Calculated properties

monoclinic MoSbO5 [#15] by r2SCAN+rVV10 → formation energy -1.82 eV/atom
monoclinic La4CO2S [#10] by DFT-r2SCAN → formation energy -2.15 eV/atom
Na3Sn2TaSe6 [C2/m] by r2SCAN+rVV10 → formation energy -0.94 eV/atom
rhombohedral Rb2PaU3O12 [#166] by DFT-r2SCAN → formation energy -3.25 eV/atom
YPdCuGa2 [I-4m2] by DFT-r2SCAN → formation energy -0.63 eV/atom
trigonal RbTlHfF6 [#149] by DFT (LDA) → formation energy -3.29 eV/atom
Ce2PoO6 [P-3m1] by DFT-r2SCAN → formation energy -2.82 eV/atom
triclinic CaNiMoO4(O2) [#2] by r2SCAN+U → formation energy -1.91 eV/atom
trigonal WTi2SiC4 [#156] by DFT-r2SCAN → formation energy -0.08 eV/atom
monoclinic Ga3Te4 [#12] by rMS-RPBEl (remark: doubtful: it includes the strain energy of another functional's geometry) → formation energy -0.19 eV/atom
Ti2Co3Cu3 [Fmmm] by DFT-r2SCAN → formation energy -0.09 eV/atom
orthorhombic AlSbO3 [#19] by r2SCAN+rVV10 → formation energy -2.30 eV/atom
rhombohedral Ta2V2W3 [#166] by r2SCAN+D3(BJ) → formation energy -0.05 eV/atom
orthorhombic TlFeMo2O8 [#62] by r2SCAN+U+rVV10 → formation energy -1.77 eV/atom
cubic Ti4Pt4SiGe3 [#215] by DFT-PBEsol → formation energy -0.92 eV/atom
monoclinic Hf2Ti3TaN6 [#12] by DFT-r2SCAN → formation energy -1.76 eV/atom
orthorhombic LiBiSiO4 [#62] by DFT-r2SCAN → formation energy -2.27 eV/atom
tetragonal CsGaSb4Si2Se12 [#122] by r2SCAN+rVV10 → formation energy -0.48 eV/atom
tetragonal CrSnIrO6 [#102] by r2SCAN+U → formation energy -1.67 eV/atom
orthorhombic Y7Co2S2 [#44] by DFT-r2SCAN → formation energy -0.81 eV/atom
trigonal Mg6RhPd2 [#164] by DFT-r2SCAN → formation energy -0.44 eV/atom
tetragonal MgZn2WN4 [#121] by PET-OMat-S (machine-learned potential) → formation energy -0.52 eV/atom
trigonal BaSrPd2As2 [#164] by DFT-PBEsol → formation energy -0.95 eV/atom
rhombohedral Mg3Zn4S5Se2 [#160] by WC (remark: doubtful: it includes the strain energy of another functional's geometry) → formation energy -1.06 eV/atom
Sc0.233Zr0.767N [Fm-3m], random alloy by DFT-r2SCAN → formation energy -2.02 eV/atom
orthorhombic RbSnBi [#20] by DFT-r2SCAN → formation energy -0.34 eV/atom
monoclinic Ba4PtIn [#11] by DFT-r2SCAN → formation energy -0.51 eV/atom
monoclinic Ge3As2P [#12] by r2SCAN+rVV10 → formation energy -0.04 eV/atom
NiSnO3 [R-3] by r2SCAN+rVV10 → formation energy -1.59 eV/atom
orthorhombic Ti2NbSn [#63] by DFT-PBEsol → formation energy -0.38 eV/atom
monoclinic Nb2MoS8 [#12] by WC (remark: doubtful: it includes the strain energy of another functional's geometry) → formation energy -0.48 eV/atom
rhombohedral MgNiTi(PO4)3 [#161] by r2SCAN+U → formation energy -2.50 eV/atom